First-principles data

TaSb3O7 (space group P-1) by r²SCAN+rVV10 -> volume per atom 14.6 Å3/atom